DyNi₂Si₂ (I4/mmm, No. 139) by DFT-r2SCAN => reflectance (450 nm) 38 %, reflectance (550 nm) 38 %, reflectance (633 nm) 49 %, reflectance (650 nm) 50 %
Ga$_4$Pt$_2$La$_3$ (C2/m, no. 12) by DFT-r2SCAN => reflectance (450 nm) 48 %, reflectance (550 nm) 51 %, reflectance (633 nm) 57 %, reflectance (650 nm) 58 %
Ag$_6$CaO$_8$ (Fm$\bar{3}$m, no. 225) by DFT-r2SCAN => reflectance (450 nm) 31 %, reflectance (550 nm) 20 %, reflectance (633 nm) 20 %, reflectance (650 nm) 19 %
AgY$_5$S$_4$ (C2/m, no. 12) by DFT-r2SCAN => reflectance (450 nm) 41 %, reflectance (550 nm) 55 %, reflectance (633 nm) 60 %, reflectance (650 nm) 61 %
A15 IrMo$_3$ by DFT-r2SCAN => reflectance (450 nm) 67 %, reflectance (550 nm) 68 %, reflectance (633 nm) 70 %, reflectance (650 nm) 70 %
Mo$_3$V (Fm$\bar{3}$m, no. 225) by DFT-r2SCAN => reflectance (450 nm) 57 %, reflectance (550 nm) 59 %, reflectance (633 nm) 60 %, reflectance (650 nm) 61 %